compound; symmetry; case; method; mean atomic volume [A^3/atom]
rhombohedral KIBr2; R-3m, rhombohedral; -; GGA-PBEsol; 35
Pd5GaAl2; Pbam; -; r²SCAN; 14
rhombohedral K2AuF; R-3m, rhombohedral; -; GGA-PBEsol; 25
monoclinic CsTl2BS3; P2_1/m, monoclinic; -; r2SCAN+rVV10; 28
FeB-type ZrGe; -; under an applied pressure of 4 GPa; LDA; 18
K3ZrSe3; C2/m; -; r2SCAN+rVV10; 34
infinite-layer SrCuO2; P4/mmm; +1.2% uniaxial strain along [110]; LAK; 14
tetragonal YCoC; P4/mmm, tetragonal; -; r²SCAN; 15
monoclinic SrSnSe2; Cm, monoclinic; -; HSE; 30
Mg2Zn3S2O3; P1; -; MACE-MPA-0 (machine-learned potential); 15
Pd8Al21; I41/a; -; r²SCAN; 16
NaSmS2; R-3m; -; r²SCAN; 24
tetragonal Tl2GeCl5Br; I4mm, tetragonal; -; B3PW91; 29
cubic Ti3AlC; Pm-3m, cubic; -; LDA; 14
monoclinic CaBiS2Br; C2/m, monoclinic; biaxially strained by +2% in the (010) plane; r²SCAN; 28
orthorhombic Ag2ZnCl4; Aem2, orthorhombic; -; PET-MAD-S 1.6 (machine-learned potential); 26